First-principles data

| Crystal | Space group | Method | Result |
|---|---|---|---|
| K<sub>3</sub>WN<sub>3</sub> | Cmcm | DFT (r2SCAN) | cell volume V (Z = 4) 556.4 Å³ |
| K<sub>2</sub>NaIBr<sub>2</sub> | Immm | DFT (r2SCAN) | cell volume V (12 atoms) 422.7 Å³; volume per atom 35.22 Å³ |
| Ta<sub>3</sub>MoRh<sub>2</sub>Co<sub>2</sub> | Fmm2 | DFT-PBEsol | cell volume V (32 atoms) 456.8 Å³ |
| Al<sub>5</sub>N<sub>3</sub>PAs | Imm2 | DFT-PBEsol | cell volume V 281.2 Å³; number of atoms in the cell 20 |
| CaNiSb<sub>2</sub> | P4/nmm | DFT (r2SCAN) | cell volume V 187.1 Å³; number of atoms in the cell 8 |
| purple plague (AuAl<sub>2</sub>) | Fm-3m | DFT-PBEsol | cell volume V (Z = 4) 216.3 Å³ |
| GdCo<sub>2</sub>Ge<sub>2</sub> | I4/mmm | DFT (r2SCAN) | cell volume V (Z = 2) 157.3 Å³ |
| TiRe3S4Te4 | R3m | PET-MAD-S 1.6 (machine-learned potential) | cell volume V (hexagonal axes, 36 atoms) 787.2 Å³ |
| zinc-blende tin carbide | - | PET-MAD-S 1.6 (machine-learned potential) | cell volume V (8 atoms) 128.8 Å³ |
| Na<sub>2</sub>Pt<sub>3</sub>O<sub>4</sub> | Immm | DFT-PBEsol | cell volume V 226.4 Å³; number of atoms in the cell 18 |
| ZnSnAs<sub>2</sub> (zinc tin arsenide) | P3m1 | DFT (LDA) | cell volume V 97.13 Å³; number of atoms in the cell 4; volume per atom 24.28 Å³ |
| MoAs (molybdenum monoarsenide) | P-6m2 | DFT-PBEsol | cell volume V (2 atoms) 31.61 Å³ |
| Sr<sub>3</sub>Zn<sub>2</sub>Ga<sub>4</sub> | P-3m1 | DFT (r2SCAN) | cell volume V 230.7 Å³; number of formula units Z 1; volume per atom 25.63 Å³ |
| HfZr<sub>3</sub>Se<sub>8</sub> | P-43m | MACE-MPA-0 (machine-learned potential) | cell volume V 291.6 Å³; number of formula units Z 1 |
| Ti<sub>2</sub>Fe<sub>4</sub>Al<sub>3</sub> | P-3m1 | DFT (r2SCAN) | cell volume V (9 atoms) 113.2 Å³ |
| CsSnVSe<sub>4</sub> | P2<sub>1</sub> | DFT-PBE | cell volume V (Z = 2) 488.6 Å³; volume per atom 34.90 Å³ |
| CdIn4P4Se | R3m | DFT-PBEsol | cell volume V (hexagonal axes) 776.9 Å³; number of formula units Z 3 |
| bcc aluminum | - | MEAM (force field) | cell volume V (2 atoms) 33.60 Å³; volume per atom 16.80 Å³ |
| Na<sub>2</sub>YInBr<sub>6</sub> | R3 | r²SCAN+rVV10 | cell volume V (hexagonal axes) 964.2 Å³; number of atoms in the cell 30; volume per atom 32.14 Å³ |
| CdHgSSe | P3m1 | Stillinger-Weber (force field) | cell volume V (4 atoms) 105.5 Å³ |
| Sr<sub>2</sub>TiNbO<sub>6</sub> | P4/mmm | DFT (r2SCAN) | cell volume V 126.0 Å³; number of atoms in the cell 10 |
| CsRbCdCa<sub>2</sub>O<sub>4</sub> | Cm | DFT-PBEsol | cell volume V 353.6 Å³; number of atoms in the cell 18; volume per atom 19.64 Å³ |
| La<sub>4</sub>Bi<sub>2</sub>S<sub>9</sub> | Pnma | r²SCAN+rVV10 | cell volume V 1479 Å³; number of formula units Z 4 |
| PbGeTeO<sub>6</sub> | P-6c2 | DFT (r2SCAN) | cell volume V (Z = 2) 247.2 Å³ |